Calculated properties

1. PbHfS3 [Pnma]: PET-OMat-S (machine-learned potential) unit cell volume 496.3 Å³, number of atoms in the cell 20, volume per atom 24.82 Å³
2. alpha-Co₂SiO₄: BLYP unit cell volume 310.2 Å³, number of formula units Z 4
3. La-Sc-Mg compound La₃ScMg₄ [P4/mmm, No. 123]: r²SCAN unit cell volume 235.0 Å³, number of atoms in the cell 8
4. Lu₄BiO₄I [Cmmm, No. 65]: r²SCAN unit cell volume (Z = 2) 372.6 Å³